DFT results

[r²SCAN] NiRhIr2 [Pmm2]: C44 = 190 GPa, C55 = 106 GPa, C66 = 237 GPa
[r²SCAN] Pd5Ga2Sn [I4/mcm]: average Bader volume per Pd atom = 17.0 Å³, average Bader volume per Ga atom = 11.7 Å³, average Bader volume per Sn atom = 16.3 Å³
[r2SCAN+SOC] ZnTiO3 [R-3c], hole transport: Seebeck coefficient at 600 K and a carrier concentration of 1e+18 cm⁻³ = 794 uV/K, Seebeck coefficient at 600 K and a carrier concentration of 1e+19 cm⁻³ = 596 uV/K, Seebeck coefficient at 600 K and a carrier concentration of 1e+20 cm⁻³ = 400 uV/K, Seebeck coefficient at 600 K and a carrier concentration of 1e+21 cm⁻³ = 217 uV/K
[AM05] BaAg2HfSe2S2 [C2]: average volume per atom = 26.0 A^3/atom
[HSE06+SOC] BaScF5 [C2/c], electrons (remark: The electrons are so heavy that they may hop rather than move in bands, which the calculation assumes): max. power factor/τ (T = 300 K) = 8.1 ×10¹⁰ W/(m K² s), max. power factor/τ (T = 600 K) = 8.3 ×10¹⁰ W/(m K² s), max. power factor/τ (T = 900 K) = 7.2 ×10¹⁰ W/(m K² s)
[SevenNet-l3i5 (machine-learned potential)] Li2Zn2AsP [Cm], uniaxial strain ε = +1.2% along [100]: E_strain = 0.621 meV per atom, uniaxial stress σ (positive in tension) = 1.032 GPa
[PBEsol] ZrScPd4Zn6 [I4mm]: average volume per atom = 15.2 A^3/atom
[r²SCAN] Rb2PbO3 [Cmc21], at 300 K: median heat-carrier MFP = 5.5 nm, median speed of heat-carrying phonons = 1.9 km s⁻¹, median phonon lifetime (heat-carrying modes) = 3.3 ps
[r²SCAN] SrAl2O4 [Pnma], at 10 GPa: longest Sr bond length in the first coordination shell = 2.554 Å, ΔV/V_0 = -4.724 %
[r²SCAN] BaMn2PN [Cmcm]: pressure coefficient of the band gap dE_g/dP = -29.9 meV/GPa, computed derivative of the band gap with respect to ln V = 1.68 eV, computed a_V (lowest direct gap) = 1.65 eV, logarithmic volume derivative of the magnetic moment = 0.46, inverse volume compressibility = 56.0 GPa
[r2SCAN+rVV10] Na2Ce2US6 [C2/m]: effective mass of electrons at an angle of 2° to the crystallographic a axis = 3.0 m_0, electron effective mass along b = 5.3 m_0, electron effective mass m_e* at 2° from the (001) normal = 18 m_0
[r²SCAN] Ba3CaRuO6 (01-12) surface [R-3c], top layer half a layer of BaCa, then O, from the bulk band edges: conduction band minimum below the vacuum level = 1.92 eV
[HSE06] Ag3(PO4)2 [P21/c]: computed direct gap E_g^dir = 1.58 eV
[r2SCAN+rVV10] YScC [P21/m]: average volume per atom = 20.4 A^3/atom
[SOGGA11] WMo2Ru2 [Fmm2]: average volume per atom = 15.3 A^3/atom
[r²SCAN] NpOsPN [P4/nmm]: local magnetic moment on Np = 2.65 μ_B, local magnetic moment on P = -0.04 μ_B, local magnetic moment on N = -0.23 μ_B
[HSE12s] Ta4Rh5In (110) surface [P4/mmm], 8.1 Å thick layer (remark: doubtful: it includes the strain energy of another functional's geometry): specific surface energy = 2.50 J m-2
[r²SCAN] La2CoPtC [P4/mmm]: compression modulus = 109 GPa
[r²SCAN] KYP2O7 [P21/c]: compression modulus = 34 GPa
[r²SCAN] TiV2P [Cmcm]: ε_1 at 633 nm = 4.3, imaginary part of the relative permittivity at 633 nm = 24
[r2SCAN+rVV10] Mg3GeTe4 [I-42m]: nearest-neighbour bond length d(Mg–Te) = 2.78 Å, nearest-neighbour bond length d(Ge–Te) = 2.90 Å
[r2SCAN+U] Na4MnO4 [P-1]: hole mass m_h at 17° off the b-axis = 1.3 m_0, hole effective mass at 11° from the a* axis = 9.0 m_0, m_h* (18° from c) = 20 m_0
[r2SCAN+U] MgFe2(PO4)2 [P1], V_{O} (q = 0), Wyckoff position 1a at (0.81, 0.37, 0.38), O-rich limit: net moment change = 0.0 μ_B
[r2SCAN-L] TaSeS [R-3m], 4:4 superlattice: DOS near E_F (about ±0.4 eV) = 0.496 states/eV per atom